First-principles data

| Compound | Space group | Case | Method | Surface energy [J/m2] |
|---|---|---|---|---|
| TiSn<sub>4</sub>O<sub>10</sub> | P-1 | (1 1 2) face | r2SCAN+rVV10 | 1.31 |